First-principles data

monoclinic Sn₂Ca₃SrO₈ [Pm, #6] | r2SCAN | volume of the unit cell 188.6 Å³ | number of formula units Z 1 | volume per atom 13.47 Å³
tetragonal KF₃ [I4/mcm, #140] | HSE06 | cell volume (Z = 4) 264.3 Å³ | volume per atom 16.52 Å³
Kr [P63/mmc] | HSE06+D3 | cell volume V 111.2 Å³ | number of atoms in the cell 2
Ir2Ag5 [C2/m] | PBEsol | cell volume 223.5 Å³ | number of atoms in the cell 14
cubic perovskite TiPbO₃ | PET-OMat-S (machine-learned potential) | conventional cell volume 62.61 Å³ | number of atoms in the cell 5
Sr3Cu2AgAs3 [R32] | r2SCAN | unit cell volume (hexagonal axes, Z = 3) 632.3 Å³
CrWOs6 [P-3m1] | r2SCAN | volume of the unit cell 223.9 Å³ | number of formula units Z 2
rhombohedral CuNi₅Sb₂ [R3̄m, #166] | PET-OMat-S (machine-learned potential) | unit cell volume (hexagonal axes, 24 atoms) 315.4 Å³
Al2GeO4F2 [Pnma] | PBEsol | cell volume V 368.1 Å³ | number of atoms in the cell 36
trigonal GaB₂P₂Sb [P3m1, #156] | PBEsol | volume of the unit cell (6 atoms) 98.52 Å³
C26H28CoN2O10 [P-1] | r2SCAN+rVV10 | unit-cell volume (Z = 1) 575.5 Å³
SiGe [Iba2] | r2SCAN | volume of the unit cell 313.2 Å³ | number of formula units Z 8
tetragonal Au₄Ta [I4/mmm, #139] | HSE06 | volume of the conventional unit cell (Z = 2) 174.7 Å³
tetragonal CuPtNb₂ [P4/mmm, #123] | PBE | cell volume 64.81 Å³ | number of atoms in the cell 4
tetragonal C₂HgN₂ [I4̄2d, #122] | rev-vdW-DF2 (remark: doubtful: it relaxed to a cell whose proportions differ from the given one's by over 8%) | unit cell volume (40 atoms) 863.1 Å³
trigonal ZrMgSb₂ [P3̄m1, #164] | PBEsol | unit cell volume (4 atoms) 99.04 Å³
NiCuSb2 [P-3m1] | PBEsol | volume of the conventional unit cell (Z = 1) 71.54 Å³
ScZnAlO4 [R3m] | PBEsol | conventional cell volume (hexagonal axes) 226.6 Å³ | number of formula units Z 3
monoclinic Sn₄Ni₃ [C2/m, #12] | r2SCAN+D4 | unit cell volume (14 atoms) 245.7 Å³ | volume per atom 17.55 Å³
ScIr2Al [Fm-3m] | LDA | conventional cell volume 230.3 Å³ | number of atoms in the cell 16
rhombohedral SbBN₂ [R3m, #160] | PBEsol | cell volume V (hexagonal axes, Z = 3) 126.4 Å³
tetragonal AlPd₆Mo [P4/mmm, #123] | r2SCAN | cell volume V 117.8 Å³ | number of atoms in the cell 8 | volume per atom 14.72 Å³
chalcopyrite AlCuS₂ | LDA | cell volume 281.0 Å³ | number of formula units Z 4 | volume per atom 17.56 Å³
triclinic TcMoNa₂O₆ [P1̄, #2] | r2SCAN | cell volume V 112.2 Å³ | number of formula units Z 1